First-principles data

r2SCAN+rVV10 run on CsRb3Pb4Br12 (space group Pm) (remark: doubtful: it includes the strain energy of another functional's geometry) finished: formation energy referenced to the Pnma phases of CsPbBr3 and RbPbBr3 = 0.148 meV per atom